Calculated properties

When the H_i defect in CaMg2Bi2 in P-3m1 (in the growth that favours it most) is calculated with r2SCAN+rVV10 with HSE06 band edges (remark: further charges may be stable), the defect formation energy E^f for a mid-gap Fermi level is 1.39 eV.